{"formula": "rhombohedral RaMg2(AsO4)2", "sg": "R-3", "xc": "r2SCAN meta-GGA", "average Bader volume of Ra [Å^3]": 28.8, "average Bader volume of Mg [Å^3]": 4.5, "average Bader volume of As [Å^3]": 7.5, "average Bader volume of O [Å^3]": 15.3}
{"formula": "rhombohedral Y8Si3Te4Se", "sg": "R-3m", "xc": "r2SCAN+rVV10", "Si-site Vzz [×10²¹ V/m²]": 0.26, "ηQ(Si)": 0.91, "Se-site Vzz [×10²¹ V/m²]": 0.64, "ηQ(Se)": 0.00}
{"formula": "BaLaSi4N7", "sg": "P63mc", "xc": "r2SCAN meta-GGA", "bandgap pressure coefficient αP [meV/GPa]": 40.9, "calculated dE_g/d ln V [eV]": -6.77, "calculated volume deformation potential of the minimum direct band gap [eV]": -6.52, "B [GPa]": 165}
{"formula": "triclinic C16H11ClO", "sg": "P1", "xc": "r2SCAN+D3(BJ)", "calculated smallest valence-to-conduction band gap at the same k-point [eV]": 2.373}